First-principles data

[r2SCAN+rVV10] C24H26Cd2N4O10 (P-1): bulk over shear modulus = 2.50, longitudinal sound speed = 4.00 km/s, transverse sound speed = 2.04 km/s, mean sound speed = 2.29 km/s, Debye temperature = 323 K, minimum lattice thermal conductivity = 1.0 W/(m K)
[r2SCAN+rVV10] Zr2Te3 (C2/m) (remark: metallic, and in good metals electrons carry most of the heat): bulk over shear modulus = 1.60, longitudinal sound speed = 3.91 km/s, transverse sound speed = 2.28 km/s, mean sound speed = 2.53 km/s, Debye temperature = 247 K, minimum lattice thermal conductivity = 0.51 W/(m K)
[DFT-r2SCAN] Pd2Ge (#62) (remark: metallic, and in good metals electrons carry most of the heat): bulk over shear modulus = 4.50, longitudinal sound speed = 4.50 km/s, transverse sound speed = 1.86 km/s, mean sound speed = 2.11 km/s, Debye temperature = 254 K, minimum lattice thermal conductivity = 0.75 W/(m K)
[r2SCAN+rVV10] Tl2ScSbTe4 (#10): bulk over shear modulus = 1.72, longitudinal sound speed = 3.11 km/s, transverse sound speed = 1.78 km/s, mean sound speed = 1.98 km/s, Debye temperature = 185 K, minimum lattice thermal conductivity = 0.37 W/(m K)
[DFT-r2SCAN] Sm2BiO2 (#139) (remark: metallic, and in good metals electrons carry most of the heat): bulk over shear modulus = 2.08, longitudinal sound speed = 3.77 km/s, transverse sound speed = 2.04 km/s, mean sound speed = 2.28 km/s, Debye temperature = 244 K, minimum lattice thermal conductivity = 0.57 W/(m K)
[DFT-r2SCAN] BaRuIrB2 (#119) (remark: metallic, and in good metals electrons carry most of the heat): bulk over shear modulus = 2.08, longitudinal sound speed = 4.36 km/s, transverse sound speed = 2.36 km/s, mean sound speed = 2.63 km/s, Debye temperature = 299 K, minimum lattice thermal conductivity = 0.74 W/(m K)
[DFT-r2SCAN] Sr2IrPtGa4 (#38) (remark: metallic, and in good metals electrons carry most of the heat): bulk over shear modulus = 2.16, longitudinal sound speed = 3.62 km/s, transverse sound speed = 1.93 km/s, mean sound speed = 2.16 km/s, Debye temperature = 231 K, minimum lattice thermal conductivity = 0.54 W/(m K)
[r2SCAN+rVV10] SnSO4 (#62): bulk over shear modulus = 1.79, longitudinal sound speed = 3.46 km/s, transverse sound speed = 1.96 km/s, mean sound speed = 2.18 km/s, Debye temperature = 270 K, minimum lattice thermal conductivity = 0.71 W/(m K)
[DFT-r2SCAN] La3Cu2Si4 (#12) (remark: metallic, and in good metals electrons carry most of the heat): bulk over shear modulus = 1.48, longitudinal sound speed = 5.54 km/s, transverse sound speed = 3.31 km/s, mean sound speed = 3.66 km/s, Debye temperature = 392 K, minimum lattice thermal conductivity = 0.87 W/(m K)
[DFT-r2SCAN] YNiIr2B2 (#65) (remark: metallic, and in good metals electrons carry most of the heat): bulk over shear modulus = 1.75, longitudinal sound speed = 5.86 km/s, transverse sound speed = 3.34 km/s, mean sound speed = 3.71 km/s, Debye temperature = 475 K, minimum lattice thermal conductivity = 1.3 W/(m K)
[DFT-r2SCAN] Co4GaSe8 (#216) (remark: metallic, and in good metals electrons carry most of the heat): bulk over shear modulus = 3.93, longitudinal sound speed = 3.94 km/s, transverse sound speed = 1.72 km/s, mean sound speed = 1.94 km/s, Debye temperature = 215 K, minimum lattice thermal conductivity = 0.57 W/(m K)
[r2SCAN+U] SrBiMnSbO6 (#7): bulk over shear modulus = 2.09, longitudinal sound speed = 5.14 km/s, transverse sound speed = 2.78 km/s, mean sound speed = 3.10 km/s, Debye temperature = 389 K, minimum lattice thermal conductivity = 1.1 W/(m K)